DFT results

We ran HSE06 on triclinic C4H20N18O2 [P-1] and found that its calculated band gap is 5.5 eV. When tetragonal Ti2Pt2Ni2InAl [P-4m2] (uniaxial strain ε = -1% along [001]) is calculated with r2SCAN+rVV10, the calculated band gap is 0.0 eV.